Computed values

[r2SCAN+rVV10] CsK3Cu2P2 [Pm, monoclinic]: calculated direct gap Eg^dir = 1.11 eV
[DFT-r2SCAN] Mn4FeC2 [C2, monoclinic]: volume scaling exponent of the magnetic moment = 1.28, incompressibility K = 130 GPa
[r2SCAN+U] CaNp4O12 [C2/m]: Np 6d electron count per atom (filled states) = 1.5, centre of gravity of the occupied Np 6d states with respect to the top of the valence band = -3.91 eV, Np 5f electron count per atom (filled states) = 3.6, centre of gravity of the occupied Np 5f states with respect to the top of the valence band = -1.96 eV, O 2p electron count per atom (filled states) = 4.5, centre of gravity of the occupied O 2p states with respect to the top of the valence band = -2.96 eV
[DFT-r2SCAN] BiAlO3 [Pcca, orthorhombic]: square root of the a-axis mean-square displacement of Bi at 298 K = 0.078 angstrom, u_rms(Bi) along b at 298 K = 0.085 angstrom, root-mean-square displacement of bismuth along the c axis at 298 K = 0.076 angstrom, square root of the a-axis mean-square displacement of Al at 298 K = 0.071 angstrom, u_rms(Al) along b at 298 K = 0.065 angstrom, root-mean-square displacement of aluminum along the c axis at 298 K = 0.074 angstrom
[DFT-r2SCAN] SrLa2Pd4Ge4 [Immm, orthorhombic]: La 5d electron count per atom (filled states) = 2.0, DOS-weighted average of E − EF over occupied La 5d states = -2.39 eV, La 4f electron count per atom (filled states) = 0.2, DOS-weighted average of E − EF over occupied La 4f states = -1.85 eV, Pd 4d electron count per atom (filled states) = 9.3, DOS-weighted average of E − EF over occupied Pd 4d states = -3.38 eV
[r2SCAN+rVV10] BaSrPtSi [R3m, rhombohedral]: Ba 5p electron count per atom (filled states) = 6.0, DOS-weighted average of E − EF over occupied Ba 5p states = -14.04 eV, Pt 5d electron count per atom (filled states) = 9.2, DOS-weighted average of E − EF over occupied Pt 5d states = -3.56 eV, Si 3p electron count per atom (filled states) = 3.5, DOS-weighted average of E − EF over occupied Si 3p states = -2.62 eV
[DFT-HSE06] PbBi2O6 [P42/mnm, tetragonal]: calculated electronic band gap = 0.0 eV [observed: PbBi2O6 (phase not stated): optical gap 1.92 eV (diffuse reflectance)]
[DFT-r2SCAN] Ac2TlIn [Fm-3m]: ħω_p = 3.91 eV, rms Fermi velocity ⟨v_F²⟩^(1/2) = 5.44 ×10⁵ m/s, ρλ = 19.7 ×10⁻¹⁶ Ω m²
[DFT-r2SCAN] Pd8Ge2As [C2/m, monoclinic]: As 4s electron count per atom (filled states) = 1.6, DOS-weighted average of E − EF over occupied As 4s states = -12.27 eV, As 4p electron count per atom (filled states) = 3.4, DOS-weighted average of E − EF over occupied As 4p states = -4.91 eV
[DFT-r2SCAN] Sr2FeRuO6 [Fm-3m, cubic], Ru-99 Mossbauer data: isomeric shift of ruthenium referred to Ru metal = 0.06 mm/s, quadrupolar coupling constant at the Ru nucleus = -0.01 mm/s, electric field gradient Vzz at Ru = -0.174 ×10²¹ V/m², electric field gradient asymmetry η at the ruthenium nucleus = 0.00
[HSE12s] GeSb2Te4 [R3m], -2% biaxial strain in the (0001) plane: calculated electronic band gap = 0.2 eV
[DFT-r2SCAN] CsCaYF6 [Imma, orthorhombic]: calculated electronic band gap = 6.8 eV
[DFT-r2SCAN] HfRhIn [Cmcm, orthorhombic]: ε2^inter(3 eV) = 14, ε2^inter(5 eV) = 11
[r2SCAN+D3(BJ)] C34H42N6NiS4 [P-1, triclinic], under 2 GPa pressure: calculated direct band gap = 0.569 eV
[r2SCAN with HSE06 band edges] PtRe on amorphous ZrO2 (remark: a learned potential made the glass; doubtful): hole injection barrier = 3.307 eV
[DFT-r2SCAN] BaAu9Zn3 [C2/m, monoclinic]: average imaginary part of the interband relative permittivity (800–2500 nm) = 48